NaSrScF6 (space group P312) by DFT (LDA) → unit cell volume (Z = 1) 131.4 Å³
ZrMo3N4 (space group P2/m) by MACE-MPA-0 (machine-learned potential) → unit cell volume (Z = 1) 85.37 Å³, volume per atom 10.67 Å³
WMoAl10 (space group P312) by DFT-PBEsol → unit cell volume 182.4 Å³, number of formula units Z 1
Ga2AlPAs2 (space group Imm2) by DFT-r2SCAN → unit cell volume 263.3 Å³, number of formula units Z 2
Re2IrGa (space group Cmcm) by DFT-r2SCAN → unit cell volume 233.4 Å³, number of atoms in the cell 16
CuInTe2 (space group P-4m2) by PBE+D3(BJ) → unit cell volume 106.7 Å³, number of formula units Z 1, volume per atom 26.66 Å³
In4BAsSb4 (space group R3m) by PET-OMAD-S (machine-learned potential) → unit cell volume (hexagonal axes) 894.2 Å³, number of atoms in the cell 30, volume per atom 29.81 Å³
dolomite calcium magnesium dicarbonate by DFT-PBE → unit cell volume (hexagonal axes) 331.2 Å³, number of atoms in the cell 30, volume per atom 11.04 Å³
Cd6S2Se3Te (space group Pm) by Stillinger-Weber (force field) → unit cell volume (Z = 1) 331.9 Å³
Pb3Hg2ZnS6 (space group P3m1) by DFT (LDA) → unit cell volume (Z = 1) 326.3 Å³
BaPd2Ga2 (space group P21/c) by DFT-r2SCAN → unit cell volume (Z = 4) 459.0 Å³
α-germanium(II) sulfide by rev-vdW-DF2 → unit cell volume (8 atoms) 166.6 Å³
β1-K2ThF6 by LAK → unit cell volume 141.3 Å³, number of formula units Z 1
Ti2RhPdAl2 (space group P-6m2) by DFT-r2SCAN → unit cell volume (Z = 1) 89.46 Å³
MgCd2Zn2Te5 (space group Imm2) by PET-OMAD-S (machine-learned potential) → unit cell volume (20 atoms) 629.6 Å³, volume per atom 31.48 Å³
rock-salt neodymium monotelluride by DFT-r2SCAN → unit cell volume (8 atoms) 257.6 Å³
Sr2InPO6 (space group Fm-3m) by SevenNet-0 (machine-learned potential) → unit cell volume 474.2 Å³, number of atoms in the cell 40
GaScIn2N4 (space group P1) by DFT-PBE → unit cell volume 233.5 Å³, number of formula units Z 2, volume per atom 14.59 Å³
LaRu2SiN (space group Cmcm) by DFT-PBEsol → unit cell volume 306.6 Å³, number of formula units Z 4, volume per atom 15.33 Å³
TiVMoMn (space group F-43m) by DFT-PBE → unit cell volume 221.1 Å³, number of atoms in the cell 16
rock-salt lithium iodide by revPBE+D3(BJ) → unit cell volume (8 atoms) 198.1 Å³
PdNiSb4 (space group P2_1/c) by MACE-MPA-0 (machine-learned potential) → unit cell volume (12 atoms) 265.7 Å³
zirconium titanate (space group I4_1md) by PET-OMat-S+D3(BJ) (machine-learned potential) → unit cell volume 280.3 Å³, number of atoms in the cell 24, volume per atom 11.68 Å³
NaInBr4 (space group P3m1) by PBE+D3(BJ) → unit cell volume 165.5 Å³, number of atoms in the cell 6
Ca2AuBi (space group Fm-3m) by revTPSS → unit cell volume (Z = 4) 428.6 Å³
CoMnO2 (space group R-3m) by RPBE → unit cell volume (hexagonal axes, Z = 3) 126.3 Å³
V2W (space group P-3m1) by DFT (LDA) → unit cell volume 40.55 Å³, number of formula units Z 1
L10 VRh by HSE12 → unit cell volume (2 atoms) 26.19 Å³
Cu2CdGeO4 (space group I-42m) by r2SCAN+rVV10 → unit cell volume (16 atoms) 200.5 Å³
Na2TlBSe4 (space group I-4) by DFT-r2SCAN → unit cell volume (16 atoms) 414.4 Å³
indium(II) selenide (space group Pnnm) by PBEsol+D3 → unit cell volume (Z = 4) 201.9 Å³
Mg2TaO3(BO3) (space group Cmcm) by DFT-r2SCAN → unit cell volume 415.6 Å³, number of atoms in the cell 40